rock-salt KI, pressure: 3 GPa
functional: DFT-PBEsol
remark: doubtful: the k-mesh, or the interpolation on it, may be too coarse
directionally averaged linear coefficient of thermal expansion (CTE) at 300 K: 18.95 ppm/K
thermodynamic Grüneisen parameter γth at 300 K: 1.328
experimental value: KI (Fm-3m) at ambient pressure: linear thermal expansion coefficient 42.6 10⁻⁶/K (313 K); KI (NaCl structure, Fm-3m) at ambient pressure: Grüneisen parameter 1.54 (from thermal data)

Sr3YbS4 [Pm-3m]
functional: DFT (r2SCAN)
formation energy: -2.42 eV/atom

InAuPdSn [P3m1]
functional: DFT-PBEsol
lowest optical phonon frequency at Γ (imaginary shown as negative): 83.61 cm-1
phonon-limited in-plane resistivity ρab at 300 K: 10.21 μΩ-cm
phonon-limited electrical resistivity ρc at 300 K: 21.96 μΩ-cm
EPC constant λ: 0.586
electron mean free path at 300 K: 8.725 nm

zircon-type GdVO4
functional: DFT (r2SCAN)
volumetric mass density: 5.48 g/cm3
decomposition energy (negative if stable): -212 meV/atom
cohesive energy of the solid: 6.59 eV/atom
experimental value: density 5.48 g/cm³ (zircon, single crystal)